Crystal  Symmetry  System  Method  Result
Hf2GeAsS4  P-3m1  -  HSE06  net magnetic moment 0.00 μB/atom
MgYAuAg  -  (110)-oriented slab, film thickness ~7 Å  WC  density of states within about 0.2 eV of the Fermi level 0.628 states/eV per atom
NaGdSe2(10-14) surface  R-3m  top layer NaGdSe2, then NaGdSe2, from the bulk band edges  HSE06  surface ionization energy 5.56 eV
BaSm2ZnO5  Pnma  at T = 300 K  r2SCAN  cubic forces at classical thermal displacements percent of harmonic 15; four phonon percent of heat carrying phonons scattering 15; tunnelling percent of conductivity 22